DFT results

rock-salt gadolinium arsenide
functional: r²SCAN
ρ: 7.56 g/cm^3
E_coh: 5.19 eV per atom
DOS(E_F): 0.076 per eV per atom

NaTl2Bi (space group F-43m)
functional: r²SCAN
ρ: 8.77 g/cm^3
energy above the convex hull of competing phases: 23 meV atom⁻¹
E_coh: 2.06 eV per atom
DOS(E_F): 0.04 per eV per atom

Ba2LaSbO6 (space group C2/m)
functional: r²SCAN
ρ: 6.49 g/cm^3
energy above the convex hull of competing phases: -91 meV atom⁻¹
E_coh: 5.62 eV per atom

Mn(OH)3 (manganese(III) hydroxide) (space group P1)
functional: r²SCAN+U+rVV10
ρ: 3.08 g/cm^3
energy above the convex hull of competing phases: 36 meV atom⁻¹

LiBF4 (lithium tetrafluoroborate) (space group Cc)
functional: r²SCAN
ρ: 1.74 g/cm^3
energy above the convex hull of competing phases: 14 meV atom⁻¹
E_coh: 5.04 eV per atom
observed: LiBF4 (orthorhombic): density 1.967 g/cm³

CaYSi2 (space group Amm2)
functional: r²SCAN
ρ: 3.42 g/cm^3
energy above the convex hull of competing phases: 41 meV atom⁻¹
E_coh: 4.60 eV per atom
DOS(E_F): 0.55 per eV per atom

TiNbN2 (space group R3m)
functional: r²SCAN
ρ: 6.87 g/cm^3
energy above the convex hull of competing phases: 80 meV atom⁻¹
E_coh: 6.73 eV per atom
DOS(E_F): 0.44 per eV per atom

AgMnCl4 (space group Fdd2)
functional: r²SCAN+U
ρ: 3.67 g/cm^3
energy above the convex hull of competing phases: 24 meV atom⁻¹
DOS(E_F): 0.50 per eV per atom

Sc2ReIn (space group P4/mmm)
functional: r²SCAN
ρ: 8.26 g/cm^3
energy above the convex hull of competing phases: 130 meV atom⁻¹
DOS(E_F): 0.72 per eV per atom

GdAg6Zn (space group Fm-3m)
functional: r²SCAN
ρ: 9.73 g/cm^3
E_coh: 2.78 eV per atom
DOS(E_F): 0.36 per eV per atom

HfCo4Sn (space group F-43m)
functional: r²SCAN
ρ: 10.74 g/cm^3
energy above the convex hull of competing phases: 105 meV atom⁻¹
E_coh: 4.91 eV per atom
DOS(E_F): 1.05 per eV per atom

NaDyO2 (space group C2/c)
functional: r²SCAN
ρ: 6.67 g/cm^3
energy above the convex hull of competing phases: -123 meV atom⁻¹

TiV2Cd5B4 (space group P-6m2)
functional: r²SCAN
ρ: 7.55 g/cm^3
E_coh: 4.13 eV per atom
DOS(E_F): 0.31 per eV per atom

CrVO4-type TiPO4 (space group Cmcm)
functional: r²SCAN+U
ρ: 3.50 g/cm^3
energy above the convex hull of competing phases: -45 meV atom⁻¹

YMn3Fe2 (space group P6/mmm)
functional: r²SCAN
ρ: 6.12 g/cm^3
E_coh: 3.80 eV per atom
DOS(E_F): 0.80 per eV per atom

fluorite-type chromium dihydride, non-spin-polarized
functional: PBE
ρ: 5.26 g/cm^3
E_coh: 2.81 eV per atom
DOS(E_F): 0.69 per eV per atom

Cd3Si8C8 (space group P3m1)
functional: r²SCAN
ρ: 4.74 g/cm^3
energy above the convex hull of competing phases: 30 meV atom⁻¹
E_coh: 5.56 eV per atom
DOS(E_F): 0.05 per eV per atom

Cs7Tl2Bi3Sb6 (space group R3m)
functional: r²SCAN+rVV10
ρ: 6.08 g/cm^3
E_coh: 2.38 eV per atom

B2 ScIr (space group Pm-3m)
functional: PBE
ρ: 11.70 g/cm^3
energy above the convex hull of competing phases: -223 meV atom⁻¹
E_coh: 6.75 eV per atom
DOS(E_F): 0.23 per eV per atom

RbCr3As3 (space group P2_1/m), non-spin-polarized
functional: r²SCAN+rVV10
ρ: 5.11 g/cm^3
E_coh: 3.20 eV per atom
DOS(E_F): 0.279 per eV per atom

LiCu2Al (space group Fm-3m)
functional: PBEsol
ρ: 5.488 g/cm^3
⟨d_NN⟩: 2.510 Å
cell length a: 5.798 Å
⟨d⟩ from the Cu site to its 8 NNs: 2.510 Å

InBi (indium bismuthide) (space group P4/nmm)
functional: vdW-DF-cx
ρ: 9.15 g/cm^3
DOS(E_F): 0.24 per eV per atom

UO3 (uranium trioxide) (space group P2_12_12_1)
functional: r²SCAN+rVV10
ρ: 8.99 g/cm^3
energy above the convex hull of competing phases: -85 meV atom⁻¹
E_coh: 6.88 eV per atom
observed: density 8.85 g/cm³ (η, X-ray)

BaCu2O4 (space group P4_2/mmc), non-spin-polarized
functional: r²SCAN+rVV10
ρ: 4.70 g/cm^3
E_coh: 4.46 eV per atom